First-principles data

Calculations on Ba4SSe3 in P4/mmm with DFT-HSE06 yield a unit cell volume of 285.1 Å³ and a number of atoms in the cell of 8.
With PBE+U, we obtain for bilayer manganite Sr2NdMn2O7 a volume of the conventional unit cell of 306.2 Å³, a number of formula units Z of 2 and a volume per atom of 12.76 Å³.
Calculations on the cadmium zinc selenide CdZnSe2 in P3m1 with Stillinger-Weber (force field) yield a volume of the unit cell of 100.3 Å³ and a number of formula units Z of 1.
Calculations on Hg2Mg3S4Se in R3m with DFT-r2SCAN yield a volume of the unit cell (hexagonal axes) of 740.5 Å³ and a number of formula units Z of 3.